Calculated properties

Mo3NbTi (R3m); LAK; unit cell volume (hexagonal axes): 254.1 Å³; number of atoms in the cell: 15
HgTh (P4/mmm); DFT-r2SCAN; unit cell volume (2 atoms): 54.10 Å³
HfNiGa2 (Cmcm); DFT-r2SCAN; volume of the unit cell (16 atoms): 239.8 Å³
Ho2SnI2 (R-3m); r2SCAN+rVV10; unit cell volume (hexagonal axes): 513.9 Å³; number of atoms in the cell: 15
AlB2-type Al2Th; r2SCAN+rVV10; volume of the conventional unit cell (Z = 1): 69.83 Å³
W8Ti2ZrHf (P3m1); PET-OMat-S (machine-learned potential); conventional cell volume: 215.9 Å³; number of atoms in the cell: 12; volume per atom: 17.99 Å³
Hf2TiCrN4 (P2/m); DFT-PBE; cell volume (8 atoms): 83.60 Å³
Ag2CdGeTe4 (I-42m); DFT (LDA); cell volume: 492.2 Å³; number of atoms in the cell: 16
Mo3HfC2N2 (P3m1); DFT-PBEsol; volume of the unit cell: 84.16 Å³; number of atoms in the cell: 8
InZrF5 (P4mm); DFT-PBE; cell volume V: 155.3 Å³; number of formula units Z: 1; volume per atom: 22.18 Å³
RbMgCuSe2 (Cmme); DFT-PBEsol; unit cell volume (Z = 4): 524.4 Å³; volume per atom: 26.22 Å³
Co3Cu4Al (P3m1); SevenNet-0 (machine-learned potential); unit-cell volume (Z = 1): 94.83 Å³; volume per atom: 11.85 Å³
Al2InSb3 (I-4m2); DFT (LDA); cell volume: 363.4 Å³; number of formula units Z: 2
FeBr2F (C2/c); r2SCAN+U+rVV10; cell volume (16 atoms): 363.2 Å³; volume per atom: 22.70 Å³
yellow-phase CsSnI3 (Pnma); DFT-PBE; volume of the conventional unit cell (20 atoms): 946.4 Å³; volume per atom: 47.32 Å³
Al2Ga2N3Sb (R3m); DFT-PBEsol; cell volume (hexagonal axes): 340.0 Å³; number of formula units Z: 3
Ba2O10 (C2/m); r2SCAN+rVV10; unit cell volume (Z = 2): 366.2 Å³; volume per atom: 15.26 Å³
Th8BiBa22TlS56 (Cm); r2SCAN+rVV10; cell volume (176 atoms): 4951 Å³; volume per atom: 28.13 Å³
HgK2SeTe (P2_1/m); DFT-PBEsol; volume of the conventional unit cell: 367.9 Å³; number of formula units Z: 2
Sc4Se (Cmce); TM; unit cell volume: 482.8 Å³; number of atoms in the cell: 20
TlRu2Mn4Te2 (P4/mmm); DFT-r2SCAN; unit cell volume (9 atoms): 183.2 Å³; volume per atom: 20.35 Å³
InAgNI (C2); PBE+D3(BJ); conventional cell volume (16 atoms): 393.2 Å³; volume per atom: 24.57 Å³
YbNaS2 (R-3m); AM05; volume of the unit cell (hexagonal axes): 262.3 Å³; number of atoms in the cell: 12; volume per atom: 21.86 Å³
CuBiSe2 (P6_3mc); r2SCAN+rVV10; volume of the unit cell (Z = 2): 192.8 Å³